{"formula": "Ga4NP2As", "sg": "Pm", "xc": "GAM", "cell volume V [Å³]": 155.1, "number of formula units Z": 1}
{"formula": "Re4S4SeTe3", "sg": "Pm", "xc": "PBE+D3(BJ)", "cell volume [Å³]": 240.9, "number of atoms in the cell": 12}
{"formula": "Ba2AsCl", "sg": "P4/mmm", "xc": "PBEsol", "unit cell volume [Å³]": 136.9, "number of atoms in the cell": 4}
{"formula": "AlNiO2", "sg": "R-3m", "xc": "LDA", "volume of the unit cell (hexagonal axes) [Å³]": 110.9, "number of atoms in the cell": 12}